First-principles data

crystal  symmetry  method  result
Li₄Ni₃GaGe₂  R3m  r²SCAN  volume of the unit cell (hexagonal axes) 369.0 Å³; number of formula units Z 3
face-centered cubic titanium  -  CHGNet 0.3.0 (machine-learned potential)  unit cell volume 69.75 Å³; number of atoms in the cell 4
W₅CoRu₅Pt  Imm2  SevenNet-l3i5 (machine-learned potential)  cell volume V (24 atoms) 354.9 Å³
I  I4/mmm  DFT-LDA  conventional cell volume 70.98 Å³; number of atoms in the cell 2
Au  Im-3m  GGA-PBE  cell volume (2 atoms) 35.95 Å³
CoPd₃Pt₃  R3m  EAM (force field)  unit cell volume (hexagonal axes, Z = 3) 298.2 Å³
Hf₆CoGeSb  P6̄  r²SCAN  volume of the conventional unit cell (Z = 1) 176.8 Å³; volume per atom 19.64 Å³
Ru₂Ni₆Si₃Ge  Pm  r²SCAN  unit-cell volume 140.1 Å³; number of atoms in the cell 12
IrCu₂Ti  F4̄3m  GGA-PBE  unit cell volume (16 atoms) 220.8 Å³
ZrIr₂Zn  Fm3̄m  r²SCAN  unit cell volume (Z = 4) 250.2 Å³
CoRh₂Ni₃Al₆  Pmm2  GGA-PBEsol  volume of the unit cell 146.5 Å³; number of atoms in the cell 12
C₁₂H₂₄MnN₆O₂S₄  P2₁/c  r2SCAN+D3(BJ)  unit cell volume 1013 Å³; number of atoms in the cell 98
YAm₃N₄  Cmmm  r²SCAN  volume of the conventional unit cell 245.8 Å³; number of atoms in the cell 16
Ca₂BiNbO₆  Cmc2₁  r²SCAN  unit cell volume (Z = 4) 616.0 Å³
Sc₄SeTe₂  R3̄m  SevenNet-0 (machine-learned potential)  unit cell volume (hexagonal axes, Z = 3) 506.5 Å³; volume per atom 24.12 Å³
Pb₂SnTiO₆  P4/mmm  GGA-PBE  cell volume (Z = 1) 134.8 Å³
Tl3NdS3  P21/m  r2SCAN+rVV10  unit cell volume (14 atoms) 418.7 Å³; volume per atom 29.91 Å³
Na₂Sc₂Sb₂O  I4/mmm  r2SCAN+rVV10  unit-cell volume 284.2 Å³; number of formula units Z 2; volume per atom 20.30 Å³
Pb₂Ru₂O₇  P2/c  r²SCAN  conventional cell volume 370.5 Å³; number of atoms in the cell 22
Ni₃Sb  Pm3̄m  GGA-PBEsol  unit cell volume (Z = 1) 49.81 Å³
RaGeO3  C2/c  r2SCAN+rVV10  volume of the conventional unit cell (Z = 12) 1154 Å³; volume per atom 19.23 Å³
ulexite (NaCaB₅O₆(OH)₆·5H₂O)  -  DFT-LDA  cell volume (80 atoms) 614.4 Å³
LiAsSe2  Cc  HSE  cell volume V 362.9 Å³; number of formula units Z 4
SrCdBiH  P4/nmm  PBEsol+D3(BJ)  unit cell volume 172.4 Å³; number of formula units Z 2